[r2SCAN+rVV10] tetragonal TiAl3(001) grown on SiO2(001) (I-42d): shortest interfacial contact distance = 1.81 angstrom
[r2SCAN+rVV10] Ba2GdCl7 (space group P21/c): average phonon frequency of the Ba atoms = 82 cm-1, average phonon frequency of the Gd atoms = 110 cm-1, average phonon frequency of the Cl atoms = 158 cm-1
[HSE06 hybrid DFT] calcium metagermanate perovskite (space group Pnma): net magnetization = 0.00 Bohr magnetons per atom
[r2SCAN meta-GGA] rhombohedral MgGa2O4 (magnesium gallate) (space group R3m) (remark: signs depend on the cell's orientation): SHG coefficient d33 = 1.58 pm/V, SHG coefficient d22 = 1.24 pm/V, SHG coefficient d31 = -0.50 pm/V
[PET-MAD-S 1.6 (machine-learned potential)] tetragonal YNbSn (space group P4/nmm): minimum optical phonon frequency ω_min at the Γ point (imaginary modes negative) = 77.78 cm-1
[EV93] MgCd2Hg2Se5 (space group R3m): directional harmonic mean hole mass ⟨1/mh*⟩⁻¹ = 0.187 m₀
[r2SCAN meta-GGA] rhombohedral NdIr3 (space group R-3m): Nd 5d partial density of states at the Fermi level per eV per Nd atom = 0.33, Ir 5d partial density of states at the Fermi level per eV per Ir atom = 0.91
[r2SCAN meta-GGA] orthorhombic Ce2TiTaN5 (space group Cmc21): cell volume per atom = 12.9 Å³/atom
[r2SCAN meta-GGA] cubic CaLa2O4 (space group Fd-3m): minimum optical phonon frequency ω_min at the Γ point (imaginary modes negative) = 46.94 cm-1, average high-frequency dielectric constant = 3.621, static refractive index n(0) averaged over directions = 1.903, linear birefringence (e-ray index minus o-ray index) = 0.000
[r2SCAN meta-GGA] Ti3Mo2In (space group P4/mmm): Im ε_inter at ħω = 0.5 eV = 60, Im ε_inter at ħω = 0.75 eV = 35, Im ε_inter at ħω = 1 eV = 30, Im ε_inter at ħω = 1.25 eV = 27, Im ε_inter at ħω = 1.5 eV = 27, Im ε_inter at ħω = 2 eV = 23
[PBEsol + SOC] cubic AgAuZn2 (space group Fm-3m): electron-phonon resistivity at 300 K = 7.2 μΩ-cm
[r2SCAN+rVV10 with HSE06 band edges] Cs3Tb2DyS6 (space group C2/m), F on S's site, site 4i at 0.23 0 0.68, in the growth that favours it most: E_f(q = +1, EF = E_VBM) = -1.95 eV, E_f(q = 0, EF = E_VBM) = 1.00 eV